formula & symmetry & method & ΔH$_{f}$ [eV/atom] \\
\hline
Y4RhSeS2 & P2/m & r²SCAN & -1.81 \\
Al2 Co1 Fe1 Mn2 Pt2 & P$\bar{4}$m2 & PBEsol & -0.46 \\